Formula & Space group & Method & Result \\
\hline
Sr2MgIrGa2 & Ibam & r²SCAN & N(E_F) with SOC 0.55 per eV per atom \\
Sr2Pt6SnSi & C2/m & r²SCAN & N(E_F) with SOC 0.30 per eV per atom \\
YIrZn2 & Pnma & r²SCAN & N(E_F) with SOC 0.44 per eV per atom; spin-orbit-corrected cohesive energy E_coh 3.93 eV/atom \\
Ag2AuSnSe4 & I-42m & r²SCAN+rVV10 & N(E_F) with SOC 0.58 per eV per atom \\
DyCuSn & P63/mmc & r²SCAN & N(E_F) with SOC 0.28 per eV per atom \\
PdAu6In2 & C2/m & r²SCAN & N(E_F) with SOC 0.30 per eV per atom \\
Ta6MnFe5 & Immm & r²SCAN & N(E_F) with SOC 0.64 per eV per atom; spin-orbit-corrected cohesive energy E_coh 6.01 eV/atom \\
Sc3Hf4Zr2 & P-1 & r²SCAN & N(E_F) with SOC 0.81 per eV per atom; spin-orbit-corrected cohesive energy E_coh 5.22 eV/atom \\
Zr2NiPt & Amm2 & r²SCAN & N(E_F) with SOC 0.46 per eV per atom; spin-orbit-corrected cohesive energy E_coh 6.04 eV/atom \\
K5Pb2S5 & C2/m & r²SCAN+rVV10 & N(E_F) with SOC 0.19 per eV per atom \\
Ca5Bi3 & P63/mcm & r²SCAN+rVV10 & N(E_F) with SOC 0.10 per eV per atom \\
Ta3NbSe2 & P4mm & r²SCAN+rVV10 & N(E_F) with SOC 0.58 per eV per atom \\
Mg3Hf5 & Pmm2 & r²SCAN & N(E_F) with SOC 0.66 per eV per atom; spin-orbit-corrected cohesive energy E_coh 4.34 eV/atom \\
La21Cr8C12Sb7 & Fm-3m & r²SCAN & N(E_F) with SOC 0.63 per eV per atom \\
Ca3Pd8Bi & R3m & r²SCAN & N(E_F) with SOC 0.63 per eV per atom \\
Ba2Pt4AgAs3 & P-4m2 & r²SCAN & N(E_F) with SOC 0.44 per eV per atom \\